Simulation summary

When orthorhombic In₄NP₃ [#38] is calculated with r2SCAN, the cell volume V is 367.4 Å³ and the number of atoms in the cell is 16.

When tetragonal Ca₂ZrTiO₆ [#99] is calculated with SevenNet-l3i5 (machine-learned potential) (remark: doubtful: it relaxed to a cell whose proportions differ from the given one's by over 8%), the volume of the unit cell is 138.9 Å³ and the number of formula units Z is 1.

When orthorhombic Cs₃AgPb₄ [#59] is calculated with r2SCAN, the volume of the conventional unit cell is 738.4 Å³ and the number of formula units Z is 2.

When tetragonal Zr₄CAs₄ [#139] is calculated with PET-OMAD-S (machine-learned potential), the unit cell volume (18 atoms) is 462.4 Å³ and the volume per atom is 25.69 Å³.